Computed values

MoCo2Rh (Cmcm, #63) by r2SCAN -> states at the Fermi level per eV per atom of its element (Mo 4d) 0.44, states at the Fermi level per eV per atom of its element (Co 3d) 0.50, states at the Fermi level per eV per atom of its element (Rh 4d) 0.38
TiPt3Al2 (P-3m1, #164) by r2SCAN -> states at the Fermi level per eV per atom of its element (Ti 3d) 1.19, states at the Fermi level per eV per atom of its element (Pt 5d) 0.32, states at the Fermi level per eV per atom of its element (Al 3p) 0.26
SrZn2In (Pmma, #51) by r2SCAN -> states at the Fermi level per eV per atom of its element (Sr 4d) 0.54, states at the Fermi level per eV per atom of its element (Zn 3d) 0.009, states at the Fermi level per eV per atom of its element (In 5s) 0.051, states at the Fermi level per eV per atom of its element (In 5p) 0.65
Pd3Te2Se2 (C2/m) by r2SCAN -> states at the Fermi level per eV per atom of its element (Pd 4d) 0.33, states at the Fermi level per eV per atom of its element (Te 5s) 0.031, states at the Fermi level per eV per atom of its element (Te 5p) 0.57, states at the Fermi level per eV per atom of its element (Se 4p) 0.39
Sc4Co2NiIr (R-3m, #166) by r2SCAN -> states at the Fermi level per eV per atom of its element (Sc 3d) 0.31, states at the Fermi level per eV per atom of its element (Co 3d) 0.14, states at the Fermi level per eV per atom of its element (Ni 3d) 0.14, states at the Fermi level per eV per atom of its element (Ir 5d) 0.11
Ti3SbTe3 (P6_3/m, #176) by r2SCAN+rVV10 -> states at the Fermi level per eV per atom of its element (Ti 3d) 0.79, states at the Fermi level per eV per atom of its element (Sb 5s) 0.002, states at the Fermi level per eV per atom of its element (Sb 5p) 0.068, states at the Fermi level per eV per atom of its element (Te 5s) 0.004, states at the Fermi level per eV per atom of its element (Te 5p) 0.071
Sc5SnBi4 (I4/m) by r2SCAN+rVV10 -> states at the Fermi level per eV per atom of its element (Sc 3d) 0.24, states at the Fermi level per eV per atom of its element (Sn 5s) 0.003, states at the Fermi level per eV per atom of its element (Sn 5p) 0.48, states at the Fermi level per eV per atom of its element (Bi 6s) 0.002, states at the Fermi level per eV per atom of its element (Bi 6p) 0.19
Sc4PtCu2Ag (R-3m) by r2SCAN -> states at the Fermi level per eV per atom of its element (Sc 3d) 0.74, states at the Fermi level per eV per atom of its element (Pt 5d) 0.13, states at the Fermi level per eV per atom of its element (Cu 3d) 0.12, states at the Fermi level per eV per atom of its element (Ag 4d) 0.071